{"compound": "Y₄Ag₃In₂", "space_group": "C2/m", "method": "r²SCAN", "theoretical E_gap [eV]": 0.00}